Formula	Space group	System	Method	Remark	Result	measured
CaCoIn	Pnma	at 1 GPa	HSE06	-	DOS near E_F (about ±0.4 eV) 0.594 states/eV per atom	-
Y4Sn2Ge	C2/m	-	r2SCAN	-	J_s 0.10 T; spin polarisation at the Fermi level 10 %	-
ZnSnP4O12	C2/c	-	r2SCAN	-	rigidity modulus 21.8 GPa; Young's modulus 56.6 GPa; Poisson's ratio ν 0.30; calculated density 3.52 g/cc; hydrostatic bulk modulus 41.5 GPa; elastic anisotropy index Aᵁ 2.8	-
C5H6O6U	P21/c	-	r2SCAN+rVV10	-	number of 2p electrons per carbon atom in filled states 2.5; normalized first moment of the occupied C 2p projected density of states about the VBM -3.74 eV; number of 2p electrons per oxygen atom in filled states 4.5; normalized first moment of the occupied O 2p projected density of states about the VBM -2.42 eV	-
MgRuF6	P-31c	-	r2SCAN	-	enthalpy of formation -2.67 eV/atom	-
SrGe7N10	Pc	-	r2SCAN	-	shallow-donor binding energy in the hydrogenic effective-mass approximation 25.6 meV; donor Bohr radius 20.4 angstrom; static relative permittivity ε_r screening a point charge 14.1	-
NiPdO3	R-3	-	r2SCAN+U	-	specific heat c_v at 298 K 0.432 J/(g K)	-
orthorhombic MgGeN2	Pna21	Fe on Mg's site	r2SCAN with HSE06 band edges	-	emission FWHM at 300 K for hole capture in charge state 0 0.46 eV	-
BaFeO3	Cmcm	-	r2SCAN+U	-	E above hull 88 meV/atom; calculated density 5.94 g/cc	BaFeO3 (perovskite type): density = 6.303 g/cm³ (X-ray cell volume)
TlCuFeF6	C2	-	r2SCAN+U	-	magnetization M 0.44 μ_B/atom	-
TiAs2O7	C2/c	vacancy on the O sublattice, site 8f at 0.24 0.01 0.92, in the growth that favours it most	r2SCAN with HSE06 band edges	further charges may be stable	formation energy in the +2 charge state with the Fermi level at the valence band maximum -3.92 eV; formation energy in the +1 charge state with the Fermi level at the valence band maximum -0.90 eV; formation energy in the 0 charge state with the Fermi level at the valence band maximum 0.52 eV	-
SnTa(PO4)3	R3c	-	r2SCAN	-	electron effective mass for density of states calculations 5.6 m_0; effective density of states in the conduction band at 300 K 3.3e+20 cm⁻³; energy distance from the lowest conduction band to the next 0.03 eV; valence-band hole effective mass 5.1 m_0; m_h* (DOS) 3.9 m_0; effective density of states at the valence band edge at 300 K 1.9e+20 cm⁻³	-